DFT (r2SCAN) predicts that tetragonal MnFeAl₂ (I4/mmm, No. 139) has an elastic modulus c11 of 166 GPa, an elastic modulus c12 of 120 GPa, an elastic modulus c13 of 86.5 GPa, an elastic modulus c33 of 162 GPa, an elastic modulus c44 of 112 GPa and an elastic modulus c66 of 141 GPa.

DFT (r2SCAN) predicts that orthorhombic Hf₃InN (Cmcm, No. 63) has an elastic modulus c11 of 283 GPa, an elastic modulus c12 of 95.1 GPa, an elastic modulus c13 of 111 GPa, an elastic modulus c22 of 198 GPa, an elastic modulus c23 of 111 GPa and an elastic modulus c33 of 247 GPa.

DFT (r2SCAN) gives orthorhombic ZnScCrS₄ (Imma, No. 74) an elastic modulus c11 of 145 GPa, an elastic modulus c12 of 46.8 GPa, an elastic modulus c13 of 64.5 GPa, an elastic modulus c22 of 151 GPa, an elastic modulus c23 of 67.2 GPa and an elastic modulus c33 of 126 GPa.

DFT (r2SCAN) predicts that Ti4NbAl3 (P4/mmm) has an elastic modulus c11 of 209 GPa, an elastic modulus c12 of 51.0 GPa, an elastic modulus c13 of 124 GPa, an elastic modulus c33 of 133 GPa, an elastic modulus c44 of 112 GPa and an elastic modulus c66 of 61.3 GPa.

DFT (r2SCAN) gives BiTa3(PO4)6 (R3) an elastic modulus c11 of 108 GPa, an elastic modulus c12 of 30.0 GPa, an elastic modulus c13 of 43.8 GPa, an elastic modulus c33 of 74.6 GPa, an elastic modulus c44 of 48.8 GPa and an elastic modulus c14 of -16.3 GPa.

r2SCAN+rVV10 predicts that triclinic C₁₂H₁₀F₃N₃O (P1̄, No. 2) has an elastic modulus c11 of 20.4 GPa, an elastic modulus c12 of 8.7 GPa, an elastic modulus c13 of 6.5 GPa, an elastic modulus c22 of 17.5 GPa, an elastic modulus c23 of 9.8 GPa and an elastic modulus c33 of 22.5 GPa.

r2SCAN+rVV10 predicts that Y2ScZrSb4 (P2/m) has an elastic modulus c44 of 63.6 GPa, an elastic modulus c55 of 64.0 GPa, an elastic modulus c66 of 46.2 GPa, an elastic modulus c15 of -24.8 GPa, an elastic modulus c25 of 24.6 GPa and an elastic modulus c35 of -0.4 GPa.

DFT (r2SCAN) predicts that cubic Cs₂NiH₆ (Fm3̄m, No. 225) has an elastic modulus c11 of 22.1 GPa, an elastic modulus c12 of 10.5 GPa and an elastic modulus c44 of 5.9 GPa.

r2SCAN+U gives triclinic InCr(BF₄)F₂ (P1, No. 1) an elastic modulus c44 of 8.8 GPa, an elastic modulus c55 of 14.6 GPa, an elastic modulus c66 of 13.0 GPa, an elastic modulus c14 of 4.5 GPa, an elastic modulus c15 of 1.4 GPa and an elastic modulus c16 of 4.8 GPa.

r2SCAN+U predicts that Li3Ni2SbO6 (C2/m) has an elastic modulus c11 of 287 GPa, an elastic modulus c12 of 92.5 GPa, an elastic modulus c13 of 44.3 GPa, an elastic modulus c22 of 291 GPa, an elastic modulus c23 of 43.9 GPa and an elastic modulus c33 of 196 GPa.

r2SCAN+rVV10 predicts that CdBeTe2 (I-42d) has an elastic modulus c11 of 76.0 GPa, an elastic modulus c12 of 40.7 GPa, an elastic modulus c13 of 39.9 GPa, an elastic modulus c33 of 66.1 GPa, an elastic modulus c44 of 31.8 GPa and an elastic modulus c66 of 32.3 GPa.

r2SCAN+U predicts that monoclinic Na₂MnO₂ (C2/c, No. 15) has an elastic modulus c46 of 7.3 GPa.

DFT (r2SCAN) gives monoclinic Y₂ScMg₈ (C2/m, No. 12) an elastic modulus c11 of 92.7 GPa, an elastic modulus c12 of 29.3 GPa, an elastic modulus c13 of 3.3 GPa, an elastic modulus c22 of 80.5 GPa, an elastic modulus c23 of 23.9 GPa and an elastic modulus c33 of 96.4 GPa.

DFT (r2SCAN) predicts that tetragonal CaPt₃Ge (P4mm, No. 99) has an elastic modulus c11 of 188 GPa, an elastic modulus c12 of 90.3 GPa, an elastic modulus c13 of 118 GPa, an elastic modulus c33 of 233 GPa, an elastic modulus c44 of 52.2 GPa and an elastic modulus c66 of 70.6 GPa.

r2SCAN+rVV10 and r2SCAN gives tetragonal C₆H₄MoN₆O₈Zn₂ (I4̄2m, No. 121) an elastic modulus c11 of 25.9 GPa, an elastic modulus c12 of 22.3 GPa, an elastic modulus c13 of 1.1 GPa, an elastic modulus c33 of 2.8 GPa, an elastic modulus c44 of 2.9 GPa and an elastic modulus c66 of 12.5 GPa.

DFT (r2SCAN) predicts that orthorhombic HfTi₂NiIr₂Al₃ (Amm2, No. 38) has an elastic modulus c44 of 86.8 GPa, an elastic modulus c55 of 115 GPa and an elastic modulus c66 of 108 GPa.

DFT (r2SCAN) gives tetragonal LaMg₂GeSi (I4mm, No. 107) an elastic modulus c11 of 133 GPa, an elastic modulus c12 of 32.9 GPa, an elastic modulus c13 of 39.2 GPa, an elastic modulus c33 of 112 GPa, an elastic modulus c44 of 38.7 GPa and an elastic modulus c66 of 53.3 GPa.

DFT (r2SCAN) predicts that rhombohedral Mg₂Hf₂Ir₃ (R3̄m, No. 166) has an elastic modulus c11 of 255 GPa, an elastic modulus c12 of 110 GPa, an elastic modulus c13 of 84.4 GPa, an elastic modulus c33 of 182 GPa, an elastic modulus c44 of 45.0 GPa and an elastic modulus c14 of 15.9 GPa.

r2SCAN+U gives triclinic Ni₂FeV₃(PO₄)₆ (P1, No. 1) an elastic modulus c45 of -9.5 GPa, an elastic modulus c46 of 3.4 GPa and an elastic modulus c56 of 6.5 GPa.

DFT (r2SCAN) predicts that monoclinic Ba₂PdAu (P2₁/m, No. 11) has an elastic modulus c44 of 17.7 GPa, an elastic modulus c55 of 14.1 GPa, an elastic modulus c66 of 18.6 GPa, an elastic modulus c15 of -1.8 GPa, an elastic modulus c25 of -0.8 GPa and an elastic modulus c35 of -1.6 GPa.

DFT (r2SCAN) gives Ag3RuF7 (Cm) an elastic modulus c44 of 19.8 GPa, an elastic modulus c55 of 19.6 GPa, an elastic modulus c66 of 18.6 GPa, an elastic modulus c15 of 23.1 GPa, an elastic modulus c25 of 14.8 GPa and an elastic modulus c35 of 17.6 GPa.

r2SCAN+rVV10 predicts that CaThP2 (R-3m) has an elastic modulus c11 of 149 GPa, an elastic modulus c12 of 41.7 GPa, an elastic modulus c13 of 46.9 GPa, an elastic modulus c33 of 114 GPa, an elastic modulus c44 of 53.7 GPa and an elastic modulus c14 of 13.0 GPa.

DFT (r2SCAN) predicts that orthorhombic SrCaPd₂Al₄ (Amm2, No. 38) has an elastic modulus c11 of 112 GPa, an elastic modulus c12 of 57.0 GPa, an elastic modulus c13 of 30.2 GPa, an elastic modulus c22 of 138 GPa, an elastic modulus c23 of 30.3 GPa and an elastic modulus c33 of 66.9 GPa.

DFT (r2SCAN) predicts that monoclinic Ca₃In₂Sn₄ (C2/m, No. 12) has an elastic modulus c46 of 8.6 GPa.